Calculated properties

At the r²SCAN+rVV10 level, AgRuBrCl₆ (P1) shows an energy above hull (E_hull) of 62 meV/atom, a cohesive energy (E_coh) of 2.71 eV per atom and a volumetric mass density of 3.31 g cm⁻³.
According to r²SCAN+rVV10 with HSE06 band edges, a H interstitial in BiSiTe₃ (R-3) (growth conditions giving the lowest defect formation energy) has an E_f(q = +1, E_F = E_VBM) of 1.28 eV and an E_f(q = -1, E_F = E_VBM) of 2.11 eV.
According to optPBE-vdW, RuPdPt₆Ge₄ (Pm) has an atomic volume of 15.9 A^3/atom.
At the r2SCAN meta-GGA level, SrLaAg₄ (Immm) shows a spectral reflectance R(λ) at 450 nm of 48 %, a spectral reflectance R(λ) at 550 nm of 63 %, a spectral reflectance R(λ) at 633 nm of 66 % and a spectral reflectance R(λ) at 650 nm of 67 %.
According to r2SCAN meta-GGA, Tm3Ni7B2 (P63/mmc) has a color coordinate L* of 80, a redness (a*) of 2, a CIE b* of 4 and a CIELAB chroma of 4.
At the PBE0 level, MgCuF₄ (P2₁/c) shows a lowest optical-branch frequency at the BZ center (negative for an imaginary mode) of 88.70 cm⁻¹.
According to MACE-MPA-0 (machine-learned potential), WO₂ (Fm-3m) (remark: doubtful: it includes the strain energy of another functional's geometry) has a relative energy E_rel (reference: R3m structure) of -636.8 meV/atom.
According to TASK, AgGaSTe (Ima2) (external pressure of 4.5 GPa) has a calculated E_g of 1.08 eV.
At the r2SCAN meta-GGA level, BaCa₂Y₆O₁₂ (P-6) shows a compression modulus of 127 GPa.
At the TM level, Fe3Co4Sn (P4/mmm) shows a calculated E_g of 0.00 eV.
At the r2SCAN meta-GGA level, Ti₅Si₂Bi (I4/mcm) shows an interband ε_2 averaged over 800–2500 nm of 31.
According to r²SCAN+SOC, CaYCuSe₂S (Cmcm) has a Seebeck coefficient S_a of the undoped material at 600 K of -551 μV K⁻¹, a Seebeck coefficient S_a of the undoped material at 900 K of -401 μV K⁻¹ and an undoped thermopower at 900 K with ∇T along b of -144 μV K⁻¹.
According to r2SCAN meta-GGA, Zr4TaN4 (I4/m) has a shear modulus μ of 143 GPa and an elastic modulus of 359 GPa.
At the r²SCAN+U level, Rb₂NiF₆ (Fm-3m) (300 K) shows a median mean free path (MFP) of heat-conducting phonons of 8.2 nm, a median heat-carrier speed of 1.6 km s⁻¹ and a median phonon lifetime (heat-carrying modes) of 4.8 ps.
At the r²SCAN+U level, a neutral missing Y atom in orthorhombic YNiO₃ perovskite (Y-rich limit) shows a ΔE_f without atomic relaxation of 14.37 eV and a change in net magnetic moment of -3 μB.
At the r2SCAN meta-GGA level, the N-W pair (N(O)–W(In)) in InGaZnO₄ (P2/m) (modeled as an ordered alloy) shows a trap level E_t − E_v (+2/+1) of 1.65 eV.
At the DFT (PBEsol) level, NaHf₂N₃ (P-3m1) shows a lowest optical-branch frequency at the BZ center (negative for an imaginary mode) of 71.70 cm⁻¹, a mean electronic dielectric constant ε_∞ of 7.536, a mean phonon thermal conductivity κ_ph at a temperature of 300 K of 17.05 W m-1 K-1, a 300 K lattice thermal conductivity (LTC) transverse to the c axis of 23.35 W m-1 K-1, a c-axis lattice thermal conductivity at 300 K of 4.445 W m-1 K-1 and an average κ_L at 300 K (isotopically pure) of 17.24 W m-1 K-1.
At the r²SCANh level, Y₄Ta₁₂O₃₅S (Cm) shows a bandgap calculated with spin–orbit coupling (SOC) of 2.92 eV.
At the r2SCAN meta-GGA level, zinc indium tungsten oxide glass (In/(Zn+In+W) = 0.23, W/(Zn+In+W) = 0.05) (remark: a learned potential made the glass) shows a static relative permittivity ε_r of 14.668.
According to MACE-MPA-0 (machine-learned potential), PbZn₄S₂Se₃ (R3m) (in the unit cell of HgZn₄S₂Se₃) (remark: without LO-TO splitting) has a highest optical phonon frequency at Γ of 343 cm⁻¹.
According to HISS, Cu₃AsS₄ (P-43m) (-2% uniaxial deformation along [110]) has an E(ε) − E(0) of 2.256 meV/atom and a stress along the uniaxial loading direction (positive for tension) of -1.989 GPa.
At the r²SCAN+U level, MnO₂ (Fd-3m) shows a total magnetic moment per atom of 1.00 μB per atom.
At the r2SCAN meta-GGA level, IrPd2Zn8 (Immm) shows a color coordinate L* of 79, a redness (a*) of 1, a CIE b* of 7 and a CIELAB chroma of 7.
In experiments on SrO (Fm-3m), the shear modulus is 58.7 GPa (300 K, Hill average of single-crystal elastic constants) and the Young's modulus is 142.3 GPa (300 K, Hill average of single-crystal elastic constants). According to r2SCAN meta-GGA, rock-salt SrO has a shear modulus μ of 60 GPa and an elastic modulus of 148 GPa.
According to r2SCAN meta-GGA, CaAu8Bi3 (R3m) has a color coordinate L* of 81, a redness (a*) of 1, a CIE b* of 1 and a CIELAB chroma of 2.
According to DFT (PBEsol), Ti3Pt3Ge2C (I-4m2) has an atomic volume of 16.2 A^3/atom.
At the HSE06 hybrid DFT level, LaYO₃ (P-6m2) (+1.6% (0001) biaxial strain) shows a calculated E_g of 3.18 eV.
According to r²SCAN+rVV10, PtSnSe4 (C2/m) has an elastic stiffness constant C46 of -6.1 GPa.
According to r2SCAN meta-GGA, LaRhAl₆ (P4/mmm) has a free-carrier plasma frequency of 4.51 eV, a Fermi-surface rms average of v_F of 7.40 ×10⁵ m/s, a ρ_0 × λ of 18.4 ×10⁻¹⁶ Ω m², a lowest Drude plasma frequency of 3.85 eV, a max. plasma freq. of 4.81 eV and a figure of merit ρλ along the optimal transport axis of 16.1 ×10⁻¹⁶ Ω m².
At the r2SCAN meta-GGA level, the (10-14) face of Sc₂PS (R-3m) shows a work function of 3.20 eV.
At the r2SCAN meta-GGA level, Mg2Ni3Ge (R-3m) shows an atomic volume of 13.4 A^3/atom.
At the r2SCAN meta-GGA level, ZrCoRuSi₂ (I-4m2) shows a compression modulus of 199 GPa.